DFT results

In3O5 in P-1 by r2SCAN meta-GGA → density 6.59 g/cm3, decomposition energy (negative if stable) 84 meV atom⁻¹, E_coh per atom 4.33 eV per atom
non-crystalline Al0.55Si0.45O1.574N0.1 by r²SCAN+rVV10 (remark: a learned potential made the glass) → density 2.696 g/cm3, Young's modulus 103.689 GPa, average cation CN 4.185, avg. bond length 1.730 angstrom, E_form -2.927 eV per atom
CsBa2As5 in Cmc2_1 by r²SCAN+rVV10 → density 5.17 g/cm3, decomposition energy (negative if stable) -1 meV atom⁻¹, E_coh per atom 3.48 eV per atom
La3O in P6_3/mcm by r2SCAN meta-GGA → density 6.13 g/cm3, decomposition energy (negative if stable) 111 meV atom⁻¹, E_coh per atom 5.08 eV per atom, density of states at the Fermi energy 0.60 per eV per atom
amorphous Ge25As7Te68 by r²SCAN+rVV10 (remark: a learned potential made the glass) → density 5.346 g/cm3, Young's modulus 19.724 GPa, mean coordination 2.630, avg. bond length 2.666 angstrom, E_form 0.071 eV per atom
non-crystalline Si0.66Ca0.34O0.586N0.716 by r²SCAN+rVV10 (remark: a learned potential made the glass) → density 2.933 g/cm3, Young's modulus 125.383 GPa, average cation CN 4.770, avg. bond length 2.045 angstrom, E_form -2.074 eV per atom
non-crystalline (Al2O3)0.402(Y2O3)0.238(HfO2)0.361 by r²SCAN+rVV10 (remark: a learned potential made the glass) → density 5.37 g/cm3
non-crystalline (SnO2)0.658(Ga2O3)0.268(In2O3)0.074 by r²SCAN+rVV10 (remark: a learned potential made the glass) → density 6.18 g/cm3
non-crystalline (Ta2O5)0.408(SiO2)0.268(TiO2)0.225(HfO2)0.099 by r²SCAN+rVV10 (remark: a learned potential made the glass) → density 6.15 g/cm3
Heusler Co2TiSi by r2SCAN meta-GGA → density 6.90 g/cm3, decomposition energy (negative if stable) -98 meV atom⁻¹, E_coh per atom 5.39 eV per atom, density of states at the Fermi energy 0.20 per eV per atom
amorphous Zn50Mg29Ge16Sn5 oxide by r²SCAN+rVV10 (remark: a learned potential made the glass) → density 4.707 g/cm3, Young's modulus 92.323 GPa, average cation CN 4.407, avg. bond length 1.968 angstrom, E_form -1.973 eV per atom
non-crystalline Si0.67Mg0.33O0.852N0.545 by r²SCAN+rVV10 (remark: a learned potential made the glass) → density 2.855 g/cm3, Young's modulus 140.748 GPa, average cation CN 4.219, avg. bond length 1.825 angstrom, E_form -2.200 eV per atom
Ca4CdCu3O8 in I4/mmm by r2SCAN meta-GGA → density 4.975 g/cm3, average nearest-neighbor distance 2.066 angstrom, unit-cell parameter a 7.919 angstrom, c 6.296 angstrom, average nearest-neighbor distance around Cu (CN = 4) 1.936 angstrom, average nearest-neighbor distance around Cd (CN = 4) 2.112 angstrom
ScRh2Sn in Fm-3m by r2SCAN meta-GGA → density 9.33 g/cm3
Cu2NbO3 in Pca2_1 by r2SCAN meta-GGA → density 6.42 g/cm3, decomposition energy (negative if stable) 35 meV atom⁻¹, density of states at the Fermi energy 0.16 per eV per atom
Sc4N3 in C2/m by r2SCAN meta-GGA → density 3.97 g/cm3, E_coh per atom 6.23 eV per atom, density of states at the Fermi energy 0.27 per eV per atom
non-crystalline (SnO2)0.614(Al2O3)0.136(ZnO)0.25 by r²SCAN+rVV10 (remark: a learned potential made the glass) → density 5.767 g/cm3, Young's modulus 129.106 GPa, average cation CN 5.274, avg. bond length 1.999 angstrom, E_form -2.046 eV per atom
non-crystalline As22Te66Se12 by r²SCAN+rVV10 (remark: a learned potential made the glass) → density 5.43 g/cm3
Ag2InF6 in P2_1/c by r2SCAN meta-GGA → density 5.12 g/cm3
Ba2TaSbO6 in R3 by r2SCAN meta-GGA → density 6.91 g/cm3, decomposition energy (negative if stable) 110 meV atom⁻¹, E_coh per atom 5.90 eV per atom
non-crystalline (HfO2)0.829(Al2O3)0.105(SiO2)0.066 by r²SCAN+rVV10 (remark: a learned potential made the glass) → density 8.135 g/cm3, Young's modulus 144.954 GPa, average cation CN 5.907, avg. bond length 2.045 angstrom, E_form -3.573 eV per atom
Cu6SnWSe7S in R3m by r2SCAN meta-GGA → density 5.991 g/cm3, average nearest-neighbor distance 2.382 angstrom, unit-cell parameter a 7.930 angstrom, c 19.37 angstrom, average nearest-neighbor distance around Se (CN = 4) 2.430 angstrom, average nearest-neighbor distance around S (CN = 4) 2.352 angstrom
kusachiite (copper bismuth oxide) by r²SCAN+rVV10 → density 8.78 g/cm3, decomposition energy (negative if stable) -25 meV atom⁻¹, E_coh per atom 4.16 eV per atom [observed: density 8.56 g/cm³]
CeHI2 in R3m by rVV10 → density 5.598 g/cm3, average nearest-neighbor distance 2.838 angstrom, unit-cell parameter a 4.176 angstrom, mean distance d_avg of the 3 nearest atoms from the Ce site 2.411 angstrom
CuAsSe in Pnma by r²SCAN+rVV10 → density 5.70 g/cm3, decomposition energy (negative if stable) -29 meV atom⁻¹, E_coh per atom 3.46 eV per atom, density of states at the Fermi energy 0.09 per eV per atom [observed: CuAsSe (Pbcn): density 5.5 g/cm³ (single crystal, measured density)]
GaZr8Ge7O32 in I-4 by HSE06 hybrid DFT → density 6.03 g/cm3, decomposition energy (negative if stable) 45 meV atom⁻¹
RbAcTe2 in Fm-3m by r²SCAN+rVV10 → density 6.71 g/cm3, decomposition energy (negative if stable) 199 meV atom⁻¹, E_coh per atom 3.98 eV per atom
VSe3 in P2_1/m by r²SCAN+rVV10 → density 5.48 g/cm3
a-Co50Fe25Si25 (at.%) by r2SCAN meta-GGA (remark: a learned potential made the glass; some cells are partly ordered) → density 7.41 g/cm3
NiPtS2Br2 in R-3m by r²SCAN+rVV10 → density 6.23 g/cm3, decomposition energy (negative if stable) 10 meV atom⁻¹, E_coh per atom 3.92 eV per atom
InGa3As2Sb2 in R3m by r2SCAN meta-GGA → density 5.469 g/cm3, average nearest-neighbor distance 2.541 angstrom, unit-cell parameter a 4.254 angstrom, mean distance d_avg of the 4 nearest atoms from the Ga site 2.583 angstrom
YPt2Si2 in P4/nmm by r²SCAN+rVV10 → density 10.44 g/cm3, decomposition energy (negative if stable) -61 meV atom⁻¹, E_coh per atom 6.39 eV per atom, density of states at the Fermi energy 0.44 per eV per atom